{"formula": "FeNiSi", "sg": "P63/mmc", "case": "compare: mixture", "xc": "DFT (LDA)", "volume V calculated within the local density approximation (LDA) [Å^3/atom]": 10.35, "E_form calculated within the LDA [eV per atom]": -0.441, "maximum local magnetic moment (LDA) [μ_B]": 1.32}
{"formula": "RuPdP4", "sg": "P21", "xc": "derived from perturbation theory for the dielectric response (r2SCAN)", "highest principal index of refraction": 5.02, "⟨Z*⟩(Pd) [e]": -2.86}